Simulation summary

According to r²SCAN+rVV10, BeGaAsTe (Pmn21) has a total spin moment per formula unit of 0.00 μB. According to r2SCAN meta-GGA, CsRbNa2H4 (P4mm) has a net magnetisation per formula unit of 0.00 Bohr magnetons. At the SOGGA11 level, Ir4Ni5Pt (Amm2, orthorhombic) shows a net magnetic moment of 0.00 μB per formula unit. According to r2SCAN meta-GGA, Sc3Pt5 (Cmmm, orthorhombic) has a magnetic moment of 0.00 μB/formula unit. At the PBEsol+SOC level, Ag2FeSe2O6 (R-3m, rhombohedral) (remark: not the ground state) shows a net moment of 4.03 μB/formula unit. According to optB86b-vdW, Al7Ge13Si4Te8 (P3m1) has a total spin moment of 0.00 μB per formula unit. According to r2SCAN meta-GGA, Zr2BN (R-3m, rhombohedral) has a magnetic moment per formula unit of 0.00 μB. According to DFT (PBEsol), Fe2Co4AgSi (R-3m, rhombohedral) (remark: another spin order may be lower) has a net moment per formula unit of 9.50 μB. According to r²SCAN+rVV10, C3O2 (Cmc21, orthorhombic) has a net moment of 0.00 μB/formula unit. According to rev-vdW-DF2, Ge2BrCl7 (Pm, monoclinic) has a total spin moment per formula unit of 0.00 μB. According to r2SCAN meta-GGA, Hf2VPd2 (I4/mmm) (remark: another spin order may be lower) has a net moment per formula unit of 2.92 μB. At the r²SCAN+rVV10 level, KSc2ZrO2N2 (R-3m, rhombohedral) shows a magnetic moment of 0.00 μB/formula unit. According to r2SCAN meta-GGA, La2Co4AsP3 (Amm2, orthorhombic) (remark: another spin order may be lower) has a total magnetic moment of 3.34 μB per formula unit. At the r²SCAN+rVV10 level, CaSnGe6Se8 (Immm, orthorhombic) shows a total magnetic moment of 0.00 μB per formula unit. According to r2SCAN meta-GGA, CoRhZnGa (F-43m, cubic) has a net moment per formula unit of 0.00 μB. According to r²SCAN+rVV10, HfNbTe4 (P-3m1, trigonal) (remark: the magnetic order is undecided) has a total magnetic moment of 0.52 μB/formula unit.